DFT results

compound; symmetry; theory; result
S2BrCl; P1; r²SCAN+rVV10 shifted to the HSE06 gap; "refractive index at 589 nm nearly normal to the bc plane 1.99; principal refractive index at 589 nm (axis inclined 14° to c) 2.17; refractive index n at 13° from [010] (λ = 589 nm) 2.55"
TlBa2PrCu2O7; P4/mmm; r²SCAN+U; "EFG tensor eigenvalue Vzz for Cu -7.53 ×10²¹ V/m²; quadrupole asymmetry parameter for copper 0.00; absolute value of the nuclear quadrupole coupling constant of copper 40.0 MHz; highest-frequency Cu NQR line 20.0 MHz"